Computed values

Crystal  Space group  Theory  Result  experiment
Zr3Fe2In3  P-62m  r²SCAN  energy above hull 91 meV/atom; cohesive energy 4.45 eV/atom; states at Fermi level 0.40 per eV per atom; unenhanced Sommerfeld coefficient 7.60 mJ/(mol K²); density 7.74 g/cm³  -
HfTiFe  Imma  r²SCAN  energy above hull 20 meV/atom; cohesive energy 5.37 eV/atom; states at Fermi level 0.47 per eV per atom; unenhanced Sommerfeld coefficient 3.36 mJ/(mol K²); density 9.53 g/cm³; formation energy with spin-orbit coupling -0.137 eV/atom  -
Pd6InAl  P4/mmm  r²SCAN  energy above hull 41 meV/atom; cohesive energy 4.36 eV/atom; states at Fermi level 0.74 per eV per atom; unenhanced Sommerfeld coefficient 13.92 mJ/(mol K²); density 10.62 g/cm³  -
Cs3PaNp2S6  C2/m  r²SCAN+rVV10  energy above hull 9 meV/atom; cohesive energy 4.98 eV/atom; states at Fermi level 0.46 per eV per atom; unenhanced Sommerfeld coefficient 12.8 mJ/(mol K²); density 6.01 g/cm³; formation energy with spin-orbit coupling -1.804 eV/atom  -
Sr2Al3Ge  R-3m  r²SCAN  energy above hull 109 meV/atom; cohesive energy 3.39 eV/atom; states at Fermi level 0.41 per eV per atom; unenhanced Sommerfeld coefficient 5.82 mJ/(mol K²); density 3.97 g/cm³  -
CuZn  Pnma  r²SCAN  energy above hull 9 meV/atom; cohesive energy 2.78 eV/atom; states at Fermi level 0.28 per eV per atom; unenhanced Sommerfeld coefficient 1.34 mJ/(mol K²); density 8.60 g/cm³  CuZn (zhanghengite, Pm-3m): density 8.32 g/cm³ (calculated from X-ray cell)
MgCo2Ge2  I4/mmm  r²SCAN  energy above hull 84 meV/atom; cohesive energy 3.87 eV/atom; states at Fermi level 0.38 per eV per atom; unenhanced Sommerfeld coefficient 4.50 mJ/(mol K²); density 6.49 g/cm³  -
Hf10AuSn7  P-31m  r²SCAN  energy above hull 0.0 meV/atom; cohesive energy 5.45 eV/atom; states at Fermi level 0.55 per eV per atom; unenhanced Sommerfeld coefficient 23.2 mJ/(mol K²); density 12.18 g/cm³; formation energy with spin-orbit coupling -0.467 eV/atom  -